Calculated properties

r2SCAN+U gives Zn9Mn3(PO4)8 in #2 an other spins edge below the valence band top of 0.02 eV and an other spins edge above the conduction band bottom of 0.04 eV.
r2SCAN+U predicts that Rb4La3PuO8 in #166 has an other spins edge below the valence band top of 2.37 eV and an other spins edge above the conduction band bottom of 0.06 eV.
r2SCAN+U gives V4OF11 in P1 an other spins edge below the valence band top of 2.94 eV and an other spins edge above the conduction band bottom of 1.15 eV.
r2SCAN gives PtCrSnO6 in #102 an other spins edge below the valence band top of 0.32 eV and an other spins edge above the conduction band bottom of 1.18 eV.